{"formula": "Sr2PtAmO6", "sg": "P21/c", "xc": "r²SCAN", "electron effective mass [electron masses]": 3.30}
{"formula": "In2BP3", "sg": "I-4m2", "xc": "PBEsol", "remark": "doubtful", "electron effective mass [electron masses]": 0.29}
{"formula": "C18H10Br2N2O2S", "sg": "C2/c", "xc": "r²SCAN+rVV10", "electron effective mass [electron masses]": 6.40}
{"formula": "BaSc2Te4O12", "sg": "P-1", "xc": "r²SCAN", "electron effective mass [electron masses]": 1.39}
{"formula": "Pb5Se4Te", "sg": "I4/mmm", "xc": "r²SCAN", "electron effective mass [electron masses]": 0.16}
{"formula": "LuWO4Cl", "sg": "P-1", "xc": "r²SCAN", "electron effective mass [electron masses]": 1.70}
{"formula": "ScAlTa2O8", "sg": "Imm2", "xc": "r²SCAN", "electron effective mass [electron masses]": 0.96}
{"formula": "Ga4AlAs5", "sg": "Imm2", "xc": "r²SCAN", "electron effective mass [electron masses]": 0.07}
{"formula": "CsV2SbO8", "sg": "P-3", "xc": "r²SCAN", "electron effective mass [electron masses]": 3.60}
{"formula": "Sr2PbB3P3O15", "sg": "C2", "case": "+3% uniaxial strain along [100], other dimensions held", "xc": "r²SCAN", "remark": "doubtful", "electron effective mass [electron masses]": 2.79}
{"formula": "Ba4SrH10", "sg": "R-3m", "xc": "r²SCAN", "electron effective mass [electron masses]": 0.57}
{"formula": "FeCrO2Br2", "sg": "Pmm2", "xc": "r²SCAN+U+rVV10", "electron effective mass [electron masses]": 2.30}
{"formula": "HgI", "sg": "I4/mmm", "case": "at 1 GPa", "xc": "HSE06+D3", "electron effective mass [electron masses]": 0.19}
{"formula": "RbAg2MnCl8", "sg": "P-1", "xc": "r²SCAN+U+rVV10", "electron effective mass [electron masses]": 5.30}
{"formula": "H5NCl2", "sg": "Imm2", "xc": "HSE06+D3", "electron effective mass [electron masses]": 0.46}
{"formula": "NaAgS", "sg": "F-43m", "xc": "r²SCAN", "electron effective mass [electron masses]": 0.13}
{"formula": "Pb2AlBiO6", "sg": "Fm-3m", "xc": "r²SCAN+rVV10", "electron effective mass [electron masses]": 0.24}
{"formula": "LiCuAl2Se2S2", "sg": "C2", "xc": "r²SCAN+rVV10", "electron effective mass [electron masses]": 0.32}
{"formula": "ScNaTe2", "sg": "R3m", "xc": "PBEsol", "electron effective mass [electron masses]": 0.68}
{"formula": "Ag2Sb2S5", "sg": "P-1", "xc": "r²SCAN", "electron effective mass [electron masses]": 0.21}
{"formula": "Na2NiH4", "sg": "I4/mmm", "xc": "r²SCAN", "electron effective mass [electron masses]": 0.59}
{"formula": "CsAg2BiS3", "sg": "P21/c", "xc": "r²SCAN+rVV10", "electron effective mass [electron masses]": 0.28}
{"formula": "RbK4Cl5", "sg": "C2/m", "xc": "r²SCAN+rVV10", "electron effective mass [electron masses]": 0.45}
{"formula": "Na2Li2TcO4", "sg": "C2/m", "xc": "r²SCAN", "electron effective mass [electron masses]": 33.00}
{"formula": "double perovskite LiBa2O6I", "xc": "BEEF-vdW", "electron effective mass [electron masses]": 0.60}
{"formula": "rock-salt SrPo", "xc": "r²SCAN+rVV10", "electron effective mass [electron masses]": 0.35}
{"formula": "Ca3Bi2", "sg": "R-3c", "xc": "r²SCAN+rVV10", "electron effective mass [electron masses]": 0.18}
{"formula": "C16H16CdN6O8", "sg": "P-1", "xc": "r²SCAN+rVV10", "electron effective mass [electron masses]": 8.70}
{"formula": "ThAu2P2", "sg": "P-3m1", "xc": "r²SCAN", "electron effective mass [electron masses]": 0.25}
{"formula": "Na4Be4AsP3", "sg": "I4mm", "xc": "r²SCAN-L", "electron effective mass [electron masses]": 0.53}
{"formula": "Mn4Nb2O9", "sg": "Cc", "xc": "r²SCAN+U", "electron effective mass [electron masses]": 9.20}
{"formula": "RbAsI4O12", "sg": "C2", "xc": "r²SCAN", "remark": "doubtful", "electron effective mass [electron masses]": 1.57}